Formula & Symmetry & System & Method & Remark & Surface energy [J/m²] \\
\hline
Sc3RuPt2 & P4/mmm & (110) surface, 9.3 Å film & optPBE-vdW & doubtful: it includes the strain energy of another functional's geometry & 1.6 \\
Sc$_{3}$Te$_{2}$Se$_{2}$(1 1 0) surface & C2/m & 11.1 Å thin film & HSE06 & doubtful: it includes the strain energy of another functional's geometry & 0.6 \\